With PBEsol+DMFT, we obtain for the lanthanum titanium oxide LaTiO3 (#74) a Sommerfeld constant of 9.365 mJ/(mol K²).
With PBEsol+DMFT, we obtain for the (100) surface of CaFeIrP2 (I-4m2) (7.8 Å film) (remark: doubtful: the cells may differ in a second way, such as a distortion that only some of them made, so their differences needn't come from the stated change) a Sommerfeld constant of 15.985 mJ/(mol K²).
With PBEsol+DMFT, we obtain for the scandium iron oxide Sc3FeO (#221) (-0.5% biaxial strain in the (111) plane) a Sommerfeld constant of 72.75 mJ/(mol K²).
Calculations on Rh7Ag (Fm-3m) with PBEsol+DMFT yield a Sommerfeld constant of 39.560 mJ/(mol K²).
Calculations on intermetallic YRu2Cd3 (#191) (at 20 GPa) with PBEsol+DMFT yield a Sommerfeld constant of 17.262 mJ/(mol K²).
Calculations on CoPdNi2N (P4/mmm) with PBEsol+DMFT (remark: not the ground state) yield a Sommerfeld constant of 71.05 mJ/(mol K²).
With PBEsol+DMFT, we obtain for a film, in (100) orientation, of nickel hafnium arsenide NiHfAs2 (about 10 Å thick (on the ordered crystal's own axes), with P for the outermost As) a Sommerfeld constant of 6.244 mJ/(mol K²).
Calculations on D019 Co3W (#194) (-1% uniaxial strain along [0001]) with PBEsol+DMFT yield a Sommerfeld constant of 17.100 mJ/(mol K²).
With PBEsol+DMFT, we obtain for the niobium tungsten carbide Nb2WC2 (#160) a Sommerfeld constant of 6.385 mJ/(mol K²).
Calculations on Heusler NbCo2Al (Fm-3m) with PBEsol+DMFT yield a Sommerfeld constant of 25.556 mJ/(mol K²).
With PBEsol+DMFT, we obtain for Ni3Zn3Ga2 (Pmmm) a Sommerfeld constant of 8.416 mJ/(mol K²).
With PBEsol+DMFT, we obtain for Ta2WTiC4 (Cmmm) a Sommerfeld constant of 6.096 mJ/(mol K²).
With PBEsol+DMFT, we obtain for Na2NiS2 (Ibam) (remark: not the ground state) a Sommerfeld constant of 16.075 mJ/(mol K²).
Calculations on the cobalt ruthenium phosphide CoRuP2 (#11) with PBEsol+DMFT yield a Sommerfeld constant of 2.816 mJ/(mol K²).
With PBEsol+DMFT, we obtain for WC-type NbN (#187) (-3% uniaxial strain along [11-20]) a Sommerfeld constant of 0.278 mJ/(mol K²). As measured, unstrained NbN (phase not stated) has a Sommerfeld coefficient of 2.6 mJ/(mol K²) (low-temperature specific heat).
Calculations on a (010)-oriented surface of intermetallic Sc2PtPdGa4 (#38) (6.3 Å film) with PBEsol+DMFT yield a Sommerfeld constant of 13.760 mJ/(mol K²).